DFT results

Calculations on LaCrIrO6 [P-31c] with r2SCAN+U yield an absolute value of the spin moment μ_S at the Cr site (SOC included) of 2.21 μ_B, an absolute value of the spin moment μ_S at the Ir site (SOC included) of 0.94 μ_B and an absolute value of the spin moment μ_S at the O site (SOC included) of 0.16 μ_B.
Calculations on ThPuTe6 [Amm2, orthorhombic] with r2SCAN+rVV10 yield an absolute value of the spin moment μ_S at the Pu site (SOC included) of 4.83 μ_B.
Calculations on Li4Y3PuSe8 [R-3m, rhombohedral] with DFT (r2SCAN) yield an absolute value of the spin moment μ_S at the Pu site (SOC included) of 4.62 μ_B.
Calculations on Pb3Mn2PaO9 [P-3m1, trigonal] with r2SCAN+U yield an absolute value of the spin moment μ_S at the Mn site (SOC included) of 3.05 μ_B and a net μ_spin (SOC) of 7.00 μB per formula unit.
Calculations on HfCrAl4 [Pmma, orthorhombic] with DFT (r2SCAN) yield an absolute value of the spin moment μ_S at the Cr site (SOC included) of 1.90 μ_B.
Calculations on NaInNpCl6 [P-31c, trigonal] with r2SCAN+rVV10 yield an absolute value of the spin moment μ_S at the Np site (SOC included) of 2.73 μ_B and a net μ_spin (SOC) of 2.87 μB per formula unit.
Calculations on AcInPuO6 [P-31c, trigonal] with DFT (r2SCAN) yield an absolute value of the spin moment μ_S at the Pu site (SOC included) of 1.83 μ_B and a net μ_spin (SOC) of 1.78 μB per formula unit.
With DFT (r2SCAN), we obtain for RbBeUS4 [P21/m, monoclinic] an absolute value of the spin moment μ_S at the U site (SOC included) of 1.08 μ_B.
Calculations on Tl2CaPaS4 [P2/m, monoclinic] with r2SCAN+rVV10 yield an absolute value of the spin moment μ_S at the Pa site (SOC included) of 0.68 μ_B.
With DFT (r2SCAN), we obtain for Li8NpS6 [R-3, rhombohedral] an absolute value of the spin moment μ_S at the Np site (SOC included) of 2.78 μ_B and a net μ_spin (SOC) of 2.87 μB per formula unit.
With DFT (r2SCAN), we obtain for Rb3Na2IrO6 [C2/m] an absolute value of the spin moment μ_S at the Ir site (SOC included) of 0.72 μ_B and a net μ_spin (SOC) of 1.86 μB per formula unit.
With r2SCAN+U, we obtain for Sr2MnPaO6 [I4/mmm, tetragonal] an absolute value of the spin moment μ_S at the Mn site (SOC included) of 3.31 μ_B.